Within PET-OMAD-S+D3(BJ) (machine-learned potential), Sb8Se5STe6 in P1 is found to have a unit cell volume of 539.5 Å³ and a number of formula units Z of 1.

dimanganese trioxide in No. 148 was studied in hybrid DFT (HSE06), where its volume of the conventional unit cell (hexagonal axes) equals 305.1 Å³ and its number of formula units Z equals 6.